Q: What does rSCAN give for Co₂PtPdSi₂ [P-4m2, tetragonal]?
A: The unit cell volume is 81.56 Å³, the number of formula units Z is 1 and the volume per atom is 13.59 Å³.

Task: estimate the PET-MAD-S 1.6 (machine-learned potential) result for SrCu₂SiTe₄ [I222, orthorhombic].
Answer: unit cell volume (16 atoms) 465.9 Å³ and volume per atom 29.12 Å³

Task: estimate the r2SCAN result for HMnOI [Pmc21].
Answer: cell volume (Z = 2) 135.7 Å³ and volume per atom 16.96 Å³

Q: What does LDA give for FeNi₃ [I4/mmm, tetragonal] (remark: not the ground state; doubtful)?
A: The cell volume is 81.36 Å³, the number of formula units Z is 2 and the volume per atom is 10.17 Å³.

Task: estimate the vdW-DF3-opt1 result for TaRh₃ [P6₃/mmc, hexagonal].
Answer: volume of the unit cell 115.1 Å³ and number of formula units Z 2

Task: estimate the r2SCAN result for LiScAuAl [F-43m, cubic].
Answer: cell volume V (16 atoms) 262.3 Å³

Q: What does PET-MAD-S 1.6 (machine-learned potential) give for WMo2N3 [P63/mmc]?
A: The unit cell volume (Z = 2) is 119.9 Å³.

Q: What does r2SCAN give for Zr₃Cu₂AuAl₃ [P-62m, hexagonal]?
A: The cell volume (9 atoms) is 155.0 Å³.

Task: estimate the GAM result for Ag2ZnSiO4 [C2/m].
Answer: volume of the unit cell 196.0 Å³, number of formula units Z 2 and volume per atom 12.25 Å³

Q: What does HSE06 give for LiZnGaO3 [Cmc21]?
A: The unit cell volume is 269.8 Å³, the number of atoms in the cell is 24 and the volume per atom is 11.24 Å³.

Task: estimate the r2SCAN result for BaNiTe₂ [Cmcm, orthorhombic].
Answer: volume of the unit cell (Z = 4) 524.5 Å³

Q: What does r2SCAN give for TiRhGa₂ [Cmcm, orthorhombic]?
A: The conventional cell volume is 245.0 Å³ and the number of atoms in the cell is 16.

Q: What does PBEsol give for VFeBi [P63/mmc]?
A: The conventional cell volume (6 atoms) is 92.25 Å³.

Q: What does HSE06 give for Cu₂HgIn₂Se₃S₂ [Cm, monoclinic]?
A: The unit cell volume (Z = 2) is 486.2 Å³.

Task: estimate the SevenNet-0 (machine-learned potential) result for rhombohedral GaF₃.
Answer: unit cell volume (hexagonal axes) 301.1 Å³ and number of atoms in the cell 24

Task: estimate the r2SCAN+U result for CoGe₄O₁₀ [P4₂/mnm, tetragonal].
Answer: volume of the unit cell (Z = 2) 275.4 Å³

Task: estimate the r2SCAN result for Sr₃Cu₂O₆ [I4/mmm, tetragonal].
Answer: unit cell volume (Z = 2) 293.7 Å³

Task: estimate the PBE result for KNaPt₂Te₄ [Cm, monoclinic].
Answer: unit cell volume 481.3 Å³ and number of formula units Z 2

Q: What does PBEsol give for Fe₄N [Pm-3m, cubic]?
A: The unit cell volume is 50.66 Å³ and the number of formula units Z is 1.

Q: What does SG4 give for Ca₂Ir₃Si [R-3m, rhombohedral]?
A: The cell volume (hexagonal axes) is 305.3 Å³ and the number of atoms in the cell is 18.

Q: What does LAK give for ScHf₅ [P-62m, hexagonal]?
A: The cell volume V (Z = 1) is 141.4 Å³.

Q: What does PBEsol give for MgPtCuIn [F-43m, cubic]?
A: The cell volume V is 256.6 Å³ and the number of atoms in the cell is 16.

Q: What does MACE-MPA-0 (machine-learned potential) give for Nb₄CdAlC₂ [P-6m2, hexagonal]?
A: The volume of the unit cell (Z = 1) is 123.9 Å³ and the volume per atom is 15.49 Å³.

Task: estimate the r2SCAN result for zinc-blende CuI.
Answer: unit cell volume 218.5 Å³, number of atoms in the cell 8 and volume per atom 27.31 Å³

Task: estimate the PBE result for SnZn₄O₅ [Imm2, orthorhombic].
Answer: unit cell volume 270.4 Å³ and number of atoms in the cell 20

Task: estimate the PBEsol result for GaAlPAs [R3m, rhombohedral].
Answer: cell volume V (hexagonal axes) 257.9 Å³ and number of atoms in the cell 12

Task: estimate the r2SCAN result for LiBa2AlO4 [Cmc21].
Answer: volume of the unit cell (32 atoms) 573.1 Å³

Q: What does r2SCAN+rVV10 give for Ti3C2 [R-3m]?
A: The unit cell volume (hexagonal axes, 15 atoms) is 180.2 Å³ and the volume per atom is 12.02 Å³.

Task: estimate the MACE-MPA-0 (machine-learned potential) result for HfZrMoN₃ [P3m1, trigonal].
Answer: conventional cell volume (12 atoms) 136.7 Å³ and volume per atom 11.39 Å³

Q: What does PBEsol give for Mg₂Sc₃GaO₈ [R-3m, rhombohedral]?
A: The cell volume (hexagonal axes) is 484.3 Å³ and the number of atoms in the cell is 42.

Task: estimate the r2SCAN result for sperrylite (PtAs₂).
Answer: unit cell volume 217.1 Å³ and number of formula units Z 4

Q: What does r2SCAN+rVV10 give for Cu5Se3 [P21]?
A: The volume of the unit cell is 1334 Å³ and the number of atoms in the cell is 80.